According to DFT (r2SCAN), Zn₃Ir₃Mg₂ (space group Amm2, #38) has an average QTAIM atomic volume of Mg of 5.6 Å^3, an average QTAIM atomic volume of Ir of 24.0 Å^3 and an average QTAIM atomic volume of Zn of 11.9 Å^3.

According to DFT (r2SCAN), Ca₄Ag₃RbF₁₂ (space group Im3̄, #204) has an average QTAIM atomic volume of Rb of 23.2 Å^3, an average QTAIM atomic volume of Ag of 21.4 Å^3, an average QTAIM atomic volume of Ca of 11.4 Å^3 and an average QTAIM atomic volume of F of 15.2 Å^3.